First-principles data

La4Co2ZnCd2 in Pm / r2SCAN / shortest distance from Cd to its first shell of neighbours: 3.001 Å / longest distance from Cd to its first shell of neighbours: 3.486 Å